{"compound": "ZnMnAl4Se8", "space_group": "C2, no. 5", "method": "r²SCAN", "remark": "without LO-TO splitting", "top optical phonon [cm-1]": 391}
{"compound": "Al2Te2O7", "space_group": "C2/c, no. 15", "method": "r²SCAN shifted to the HSE06 gap", "onset of direct absorption at 1 per μm [eV]": 4.38, "theoretical onset above band gap [eV]": 0.15, "onset of direct absorption at 10 per μm [eV]": 5.02, "direct absorption at 589 nm [per μm]": 0.00, "efficiency of an ideal solar cell 0.5 μm thick by direct absorption [%]": 0.0}
{"compound": "Ac4Ni3FeO12", "space_group": "P-1, no. 2", "method": "r²SCAN+U", "electrons per atom (filled shells, Ac 5f)": 0.4, "band centre from the Fermi level (filled shells, Ac 5f) [eV]": -3.05, "electrons per atom (filled shells, O 2p)": 4.9, "band centre from the Fermi level (filled shells, O 2p) [eV]": -2.93}
{"compound": "ZnIn2TeSe3", "space_group": "P1, no. 1", "method": "r²SCAN+rVV10", "electron density of states mass [m_e]": 0.14, "effective density of conduction states at 300 K [per cm³]": 1.4e+18, "distance to the next conduction band [eV]": 1.12, "hole mass [m_e]": 0.42, "hole density of states mass [m_e]": 0.77, "effective density of valence states at 300 K [per cm³]": 1.7e+19}
{"compound": "RbKAgP", "space_group": "P2_1/m, no. 11", "method": "PBEsol", "remark": "doubtful", "static permittivity": 11.8}
{"compound": "Ce3AlCrS7", "space_group": "P6_3, no. 173", "method": "r²SCAN", "volume [Å³/atom]": 22.5}
{"compound": "Ti6Bi2P", "space_group": "P-62m, no. 189", "system": "(10-10) face, 6.3-Å-thick slab", "method": "HSEsol+SOC", "density of states within about 0.2 eV of the Fermi level [states/eV per atom]": 0.675}
{"compound": "stannite Cu2CdGeSe4", "space_group": "I-42m, no. 121", "method": "r²SCAN", "mean linear thermal expansion (1000 K) [ppm/K]": 10.3, "mean linear thermal expansion (1300 K) [ppm/K]": 10.3}
{"compound": "BaSr2VF8", "space_group": "P2/m, no. 10", "method": "r²SCAN+U", "mean Bader charge (Ba) [e]": 1.71, "mean Bader charge (Sr) [e]": 1.72, "mean Bader charge (V) [e]": 1.64, "mean Bader charge (F) [e]": -0.85}
{"compound": "V4ReMo3", "space_group": "Fmmm", "method": "HSE06", "energy of formation [eV/atom]": -0.22}
{"compound": "CsCaNpBr6", "space_group": "P-31c, no. 163", "method": "HSE06", "theoretical least direct gap [eV]": 3.83}
{"compound": "LaNiGeSi", "space_group": "Cmcm, no. 63", "method": "r²SCAN", "field gradient Vzz (Si) [×10²¹ V/m²]": -4.06, "field gradient's asymmetry (Si)": 0.29}
{"compound": "Pu4Cl5F4", "space_group": "I4/m, no. 87", "method": "r²SCAN", "site moments (Pu) [μB]": 4.98}
{"compound": "MgVO3", "space_group": "Cmcm, no. 63", "method": "r²SCAN+U", "net moment [μB/atom]": 0.00}
{"compound": "CaLuCuTe3", "space_group": "P21/m", "method": "r²SCAN+rVV10", "energy above hull [meV/atom]": 14, "cohesive energy [eV/atom]": 4.36, "density [g/cm³]": 6.50, "formation energy with spin-orbit coupling [eV/atom]": -1.281}
{"compound": "InAl3P3Sb", "space_group": "Amm2, no. 38", "method": "GFN1-xTB (tight binding)", "lowest optical phonon at the zone centre (negative if imaginary) [cm⁻¹]": -79.12}
{"compound": "ScTaIr2Sb2", "space_group": "Pmn2_1, no. 31", "method": "r²SCAN", "electron density of states mass [m_e]": 1.0, "effective density of conduction states at 300 K [per cm³]": 2.6e+19, "distance to the next conduction band [eV]": 0.00, "hole mass [m_e]": 0.64, "hole density of states mass [m_e]": 1.5, "effective density of valence states at 300 K [per cm³]": 4.8e+19}
{"compound": "Tl3U2NpSe6", "space_group": "C2/m, no. 12", "method": "r²SCAN+rVV10", "magnetisation [T]": 0.32}
{"compound": "Al4Sb3As", "space_group": "P-43m", "system": "self-trapped electron", "method": "r²SCAN+rVV10", "remark": "no self-trapped carrier was found", "trapping energy [eV]": 0.00}
{"compound": "LaHfSe3", "space_group": "C2/m", "method": "r²SCAN+rVV10", "sizes of spin moments (with spin-orbit coupling, Hf) [μB]": 0.21}
{"compound": "tetragonal Cu3SnS4", "method": "HSE06", "density [g/cm³]": 4.66, "experiment": "density = 4.645 g/cm³ (tetragonal, calculated from X-ray cell)"}
{"compound": "LuSb2O4Cl", "space_group": "P4/mmm", "method": "r²SCAN", "elastic constant C13 [GPa]": 35.12, "elastic constant C33 [GPa]": 101.5, "elastic constant C44 [GPa]": 28.57, "Poisson's ratio (Hill average)": 0.267, "longitudinal speed of sound in a polycrystal [km/s]": 4.666, "transverse speed of sound in a polycrystal [km/s]": 2.632}
{"compound": "MoTeSe", "space_group": "R3m, no. 160", "method": "r²SCAN+rVV10", "energy above hull [meV/atom]": 27, "cohesive energy [eV/atom]": 4.24, "density [g/cm³]": 7.26, "formation energy with spin-orbit coupling [eV/atom]": -0.498}
{"compound": "RaCaGe", "space_group": "P4/nmm", "method": "r²SCAN", "mean electron mass [m_e]": 0.22}
{"compound": "La3Y2Mg3", "space_group": "Immm", "method": "r²SCAN", "site moments (Y) [μB]": 0.09}
{"compound": "Hg5O4Br2", "space_group": "Ibam", "method": "r²SCAN", "energy above hull [meV/atom]": 0.0, "cohesive energy [eV/atom]": 1.94, "density [g/cm³]": 9.26, "formation energy with spin-orbit coupling [eV/atom]": -0.451}
{"compound": "PtTe2I", "space_group": "C2/m, no. 12", "method": "r²SCAN+rVV10", "states at the Fermi level per eV per atom of its element (Pt 5d)": 0.12, "states at the Fermi level per eV per atom of its element (Te 5s)": 0.014, "states at the Fermi level per eV per atom of its element (Te 5p)": 0.46, "states at the Fermi level per eV per atom of its element (I 5p)": 0.57}
{"compound": "Au2HgSnS3Te", "space_group": "Cm", "method": "r²SCAN", "volume [Å³/atom]": 27.1}
{"compound": "Fe2AsP3", "space_group": "Pm", "method": "GW (G₀W₀@r²SCAN)", "theoretical band gap [eV]": 0.63}
{"compound": "La2Pt3Al9", "space_group": "C2/c, no. 15", "method": "r²SCAN", "elastic constant (C46) [GPa]": 1.7}
{"compound": "zirconium monosulfide (001)/hafnium(10-10) stack", "method": "r²SCAN+rVV10", "work of separation [J/m²]": 2.34, "shortest distance across [Å]": 2.39, "contact potential [eV]": -0.64}
{"compound": "ScTiPdPt", "space_group": "F-43m", "method": "r²SCAN", "permittivity at 633 nm (ε1)": -6.2, "permittivity at 633 nm (ε2)": 7.3}